Simulation summary

* PdAg6Au5 intermetallic (space group C2/m): r2SCAN palladium electric field gradient (Vzz) 2.07 ×10²¹ V/m², EFG asymmetry parameter η at the Pd site 0.10, absolute value of eQV_zz/h at the palladium nucleus 33.0 MHz, highest-frequency Pd NQR line 9.87 MHz
* VPd6Hg intermetallic (space group P4/mmm): r2SCAN vanadium electric field gradient (Vzz) 2.38 ×10²¹ V/m², EFG asymmetry parameter η at the V site 0.00, absolute value of eQV_zz/h at the vanadium nucleus 2.99 MHz, highest-frequency V NQR line 0.641 MHz